Computed values

F6 Mn2 Pb1 [P-31m, no. 162] by r2SCAN meta-GGA => electron band mass 0.65 m_0
Ag3 P1 Te4 [P-43m, no. 215] by TASK => electronic DOS in a window of about ±0.2 eV centered on the Fermi energy 0.351 states/eV per atom
YPtSb [F-43m] by rev-vdW-DF2 => heat of formation -1.21 eV/atom
Ag1 Al1 Hf1 Pd1 [F-43m, no. 216], under 5 GPa by r2SCAN meta-GGA => lowest zone-center optical phonon frequency (negative if imaginary) 109.5 cm^-1
In3 Se4, neutral V_In (6-fold site) in a sheet, supercell of 28 atoms by r2SCAN meta-GGA (remark: doubtful) => workfunction 5.74 eV
Pd1 Se2 V1 [C2/m, no. 12], double counting: fixed, bands: r2scan, kelvin: 600 by r2SCAN+DMFT at 600 K with a fixed double counting => relative DMFT spectral weight of the magnetic ions at the poorer gap edge (taken as 0 for no gap or a gap set by a wide band) 0.00 %
VAlB4 [Immm] by r2SCAN meta-GGA => B0 220 GPa
orthorhombic perovskite strontium zirconium oxide [Pnma, no. 62] by r2SCAN meta-GGA => heat of formation -3.59 eV/atom [lab value: formation enthalpy = -1767.3 kJ/mol, or -3.6634 eV/atom (298 K)]
Bi2 Gd6 Ru1 [P-62m, no. 189] by r2SCAN meta-GGA => largest local moment 7.52 μB, saturation magnetisation μ_0M_s 2.16 T, min(E_non-FM) − EFM 41 meV per magnetic atom
C7H6N2O3 [P21/c, no. 14] by r2SCAN+rVV10 => cell volume per atom 9.6 A^3/atom
Eu1 K2 O8 P1 W1 [Ibca, no. 73] by r2SCAN meta-GGA => K-site Vzz -2.83 ×10²¹ V/m², asymmetry parameter of the electric field gradient at K 0.47, absolute value of the nuclear quadrupole coupling constant of potassium 4.13 MHz, highest nuclear quadrupole resonance frequency of potassium 2.14 MHz, W-site Vzz 7.53 ×10²¹ V/m², asymmetry parameter of the electric field gradient at W 0.89
SrCaMnTiO6 [Pma2] by r2SCAN+U => electron effective mass along b 0.35 m_0, electron effective mass along the a axis 0.41 m_0, electron effective mass along c 49 m_0
Bi6 O8 Se1 [P4/mmm, no. 123] by r2SCAN+rVV10 => mass per unit volume 8.59 g cm⁻³, formation energy ΔEcp relative to the most competing phases 88 meV/atom, cohesive energy 3.90 eV/atom
As1 Li2 N1 Pu1 [I4/mcm, no. 140] by r2SCAN meta-GGA => heat of formation -1.05 eV/atom
Hf2 Ni4 Sb4 Zr1 [I-42m, no. 121] by r2SCAN + spin-orbit coupling (remark: The undoped crystal's own electrons and holes change the coefficient by 10 μV/K or more up to 10¹⁸ per cm³ at 600 K and up to 10¹⁹ at 900 K, and the second set's often at heavier doping and lower temperature too. Those values, of which some even have their sign reversed, hang on the gap, and on giving electrons and holes the same relaxation time. HSE06 gives these bands a gap of 0.87 eV) => thermopower S (undoped, T = 600 K) -58 uV/K, thermopower S (undoped, T = 900 K) -118 uV/K
ferroelectric lithium metatantalate [R3c, no. 161] by r2SCAN meta-GGA => largest phonon frequency in the Brillouin zone 917 cm^-1, average phonon frequency 374 cm^-1, TD derived from the average phonon frequency 717 K, largest gap in the vibrational density of states (VDOS) 165 cm^-1, zero-point energy (ZPE) 69.5 meV/atom, specific heat at constant volume at 298 K 0.399 J/g·K [lab value: Debye temperature = 452 K (single crystal, diffraction)]
Li2 Pa1 Pb3 S6 [C2/m, no. 12] by r2SCAN meta-GGA => splitting between the top valence band and the next same-spin band 1.43 eV, energy separation between the spin-up and spin-down valence-band maxima 1.34 eV
Cu1 Ru2 Sc3 [Cmmm, no. 65] by r2SCAN meta-GGA => σ_abs/V for a small spherical nanoparticle in water at λ = 400–700 nm 16 μm²/μm³, σ_abs/V for a small spherical nanoparticle in water at λ = 700–1350 nm 6.7 μm²/μm³
Ga1 Ni6 Se2 [I4mm, no. 107] by r2SCAN meta-GGA => heat of formation -0.27 eV/atom
CsLiSeO3·2H2O [Cm] by r2SCAN meta-GGA => me* (DOS) 1.8 m_0, effective density of states at the conduction band edge at 300 K 6e+19 per cm³, gap to the next-higher conduction band 0.43 eV, effective mass of holes 5.0 m_0, effective hole mass for density of states calculations 8.0 m_0, NV (300 K) 5.7e+20 per cm³
Sc3O [P63/mcm] by r2SCAN meta-GGA => B0 86 GPa
chalcopyrite BeSiAs2 [I-42d, no. 122] by GW (G0W0@r2SCAN) => theoretical E_gap 1.92 eV
Al2 Ga1 Sr1 Zn1 [I4mm, no. 107] by r2SCAN meta-GGA => B0 64 GPa
Ag1 Au3 Pd20 [I4/mmm, no. 139], +0.8% strain applied along the [110] axis by r2SCAN meta-GGA => unit-cell edge length a 5.576 angstrom, cell parameter along the c axis 23.69 angstrom, mass per unit volume 12.75 g cm⁻³, average nearest-neighbor distance 2.756 angstrom, d_min(Ag–first shell) 2.788 angstrom, maximum distance from Ag to its first-shell neighbors 2.857 angstrom